Calculated properties

NiCo2Al3 (P4/mmm, no. 123) by HSE12s => unit cell volume (6 atoms) 67.34 Å³
CaY4Si3O13 (P-3, no. 147) by r2SCAN+rVV10 => unit cell volume 509.0 Å³, number of formula units Z 2
jarosite-type NaV3(SO4)2(OH)6 by r2SCAN+U => unit cell volume (hexagonal axes, Z = 3) 773.8 Å³
RhSbAs (P2_1/c, no. 14) by r2SCAN => unit cell volume 237.0 Å³, number of formula units Z 4
Zn2SnGeAs4 (I-4, no. 82) by PET-OMat-S (machine-learned potential) => unit cell volume 399.0 Å³, number of formula units Z 2
Eu2STe (P4/mmm, no. 123) by PBE => unit cell volume 120.5 Å³, number of formula units Z 1, volume per atom 30.12 Å³
La2HgO2 (I4/mmm, no. 139) by r2SCAN => unit cell volume (Z = 2) 223.1 Å³
LaMgRh (Pnma, no. 62) by r2SCAN => unit cell volume 541.9 Å³, number of atoms in the cell 24, volume per atom 22.58 Å³
Sc4Y2AlGaN8 (Fmmm) by PET-OMAD-S (machine-learned potential) => unit cell volume 731.2 Å³, number of formula units Z 4
K3RbCl4F4 (Amm2, no. 38) by SevenNet-l3i5 (machine-learned potential) => unit cell volume (24 atoms) 582.1 Å³, volume per atom 24.26 Å³
Nb3IrB4 (Pmmm, no. 47) by PBE => unit cell volume (8 atoms) 88.32 Å³
PbLaBS4 (P2_1, no. 4) by r2SCAN => unit cell volume (14 atoms) 316.7 Å³, volume per atom 22.62 Å³
SrSiN2 (I-42d, no. 122) by HSE06 => unit cell volume (16 atoms) 209.3 Å³, volume per atom 13.08 Å³
RuNi3Ge2Si2 (Pm, no. 6) by PBEsol => unit cell volume 102.8 Å³, number of formula units Z 1, volume per atom 12.86 Å³
ReC4O4Cl (P21/c) by r2SCAN+rVV10 => unit cell volume (80 atoms) 1281 Å³
Mg3SiS (Imma, no. 74) by vdW-DF2 => unit cell volume (20 atoms) 456.7 Å³
Zr2CoNiGeSb (I2_12_12_1, no. 24) by r2SCAN => unit cell volume (Z = 4) 425.8 Å³
Hf2PdS6 (P-1, no. 2) by PBEsol => unit cell volume (Z = 1) 182.2 Å³, volume per atom 20.24 Å³
Ta5W (Cmmm, no. 65) by r2SCAN => unit cell volume (12 atoms) 211.6 Å³
SmAgO3 (Pm-3m, no. 221) by PBEsol => unit cell volume (5 atoms) 63.73 Å³
Mg2Ag6Zn (P4_2/mnm, no. 136) by r2SCAN => unit cell volume 306.7 Å³, number of formula units Z 2
CaPd3Ge (P4mm, no. 99) by r2SCAN => unit cell volume (Z = 1) 92.70 Å³
Fe5Co6Si (Immm, no. 71) by r2SCAN => unit cell volume 271.4 Å³, number of formula units Z 2
BaNd2CuO5 (P4/mbm) by r2SCAN+D3 => unit cell volume 260.3 Å³, number of atoms in the cell 18